| Formula | Space group | System | Method | Remark | Result |
|---|---|---|---|---|---|
| Ni₂RhTe₆ (nickel rhodium telluride) | P3̄1m | - | r2SCAN+rVV10 | metallic, and in good metals electrons carry most of the heat | ratio of bulk modulus to shear modulus 2.10; vl 3.33 km/s; transverse speed of sound 1.80 km/s; Debye-averaged speed of sound 2.01 km/s; θD 209 K; minimum phonon thermal conductivity 0.47 W/(m·K) |
| Nb-V-Mn compound NbVMn₄ | F4̄3m | - | r2SCAN meta-GGA | - | electric field gradient Vzz at Nb -0.74 ×10²¹ V/m²; EFG asymmetry parameter η at the Nb site 0.00; Nb quadrupolar coupling constant CQ (absolute value) 5.69 MHz; position of the highest-frequency peak in the niobium NQR spectrum 0.949 MHz; electric field gradient Vzz at V 0.71 ×10²¹ V/m²; EFG asymmetry parameter η at the V site 0.00 |
| MnFe₃B₄ (manganese iron boride) | Pm | - | r2SCAN meta-GGA | - | magnetization M 1.1 μ_B/atom |
| ilmenite nickel titanate | - | +2% uniaxial strain along [0001], other dimensions held | HSE06 hybrid DFT | - | average nearest-neighbor distance 1.903 Å; shortest bond length from Ti to its first coordination sphere 1.861 Å; longest Ti–neighbour distance in the first coordination sphere 2.107 Å |